DFT results

- niobium(II) oxide (NbO) (space group Pm-3m), uniaxially strained by -0.5% along [111]: PBEsol+DMFT coefficient of the T-linear term in the electronic heat capacity 2.560 mJ/(mol K²) [observed: unstrained NbO (ordered defect NaCl, Pm-3m): Sommerfeld coefficient 2.48 mJ/(mol K²)]
- Hf0.6Y0.4O1.8 glass: r2SCAN+rVV10 (remark: a learned potential made the glass) phonon entropy at 300 K 2.54 k_B per atom, zero-point energy 64.0 meV atom⁻¹
- AlLaOx glass (Al:La = 78:22): r2SCAN+rVV10 (remark: a learned potential made the glass) phonon entropy at 300 K 1.96 k_B per atom, zero-point energy 82.2 meV atom⁻¹
- Ca3SeO6 (space group R-3): r²SCAN vib. entropy (50 K) 6 J/(mol K), vib. entropy (100 K) 33 J/(mol K), vib. entropy (200 K) 105 J/(mol K), vib. entropy (298 K) 173 J/(mol K), vib. entropy (600 K) 322 J/(mol K), vib. entropy (1000 K) 444 J/(mol K)